Simulation summary

formula & symmetry & theory & result \\
\hline
Ba$_{2}$Gd$_{2}$O$_{5}$ & #166 & r²SCAN & unit cell volume (hexagonal axes, Z = 3) 462.2 Å³; volume per atom 17.12 Å³ \\
SbF3 & C2/m & r²SCAN+rVV10 & unit cell volume 248.0 Å³; number of formula units Z 4 \\
RbIn$_{3}$Al$_{4}$Se$_{8}$ & #1 & r²SCAN+rVV10 & unit cell volume 437.4 Å³; number of formula units Z 1 \\
Sr$_{3}$Co$_{2}$O$_{5}$(OH)$_{2}$·2H$_{2}$O & #1 & r²SCAN+rVV10 & unit cell volume 423.2 Å³; number of atoms in the cell 40 \\